r²SCAN run on Ga3CaSr in No. 63 finished: width of hyperbolic range = 0.00 eV, mean interband ε2 from 800 to 2500 nm = 20
r²SCAN run on NiHfGe2 in No. 129 finished: width of hyperbolic range = 0.00 eV, mean interband ε2 from 800 to 2500 nm = 51
r²SCAN run on AlZn4Au3Ba2 in No. 115 finished: width of hyperbolic range = 0.00 eV, mean interband ε2 from 800 to 2500 nm = 39
r²SCAN run on Zn8Rh4Ca in No. 139 finished: width of hyperbolic range = 0.00 eV, mean interband ε2 from 800 to 2500 nm = 23